DFT results

r2SCAN+rVV10, without spin-orbit coupling, averaged at 300 K, over all directions run on Pr₆OsBr₁₀ (P1̄, No. 2) finished: average hole effective mass = 4.19 mₑ
r2SCAN+rVV10, averaged at 300 K run on BaLa₂O₄ (Fd3̄m, No. 227) finished: average hole effective mass = 1.71 mₑ